Pt2Zn (Pnma) by r2SCAN => D(EF) 0.48 per eV per atom
holmium nickel borocarbide (HoNi2B2C) (I4/mmm, no. 139) by r2SCAN => reflectance trough wavelength 500 nm, reflectance at the dip 47 %
KAgPu2Cl8 (P2/m, no. 10) by r2SCAN+rVV10 => energy above the convex hull 88 meV per atom, E_coh 3.93 eV atom⁻¹, mass density 4.33 g cm⁻³, spin-orbit-corrected formation energy per atom -2.082 eV atom⁻¹
Han blue (BaCuSi4O10) (P4/ncc, no. 130) by r2SCAN => frequency of the highest phonon mode 1292 cm^-1